* β-Ga2O3 (space group C2/m), carbon–hafnium defect pair (C(O)–Hf(Ga)): hybrid DFT (HSE06) (remark: C_O–Hf_Ga(+5) may not be converged; the host may rearrange around C_O–Hf_Ga(+5)) pairing energy (C(O)•••• + Hf(Ga)• ⇌ (C(O)-Hf(Ga))•••••, positive if bound) -2.11 eV
* bixbyite In2O3, zirconium–fluorine defect pair (Zr(In)–F(i)): DFT (r2SCAN) (remark: F_i can rearrange into a lower defect) pairing energy (Zr(In)• + F(i)× ⇌ (Zr(In)-F(i))•, positive if bound) 0.49 eV, pairing energy (Zr(In)• + F(i)′ ⇌ (Zr(In)-F(i))×, positive if bound) 0.76 eV